compound & symmetry & theory & remark & total-energy difference E − E(ordered I-42d) [meV per atom] \\
\hline
HgMgTe2 & No. 38 & optB86b-vdW & doubtful: it includes the strain energy of another functional's geometry & -2.529 \\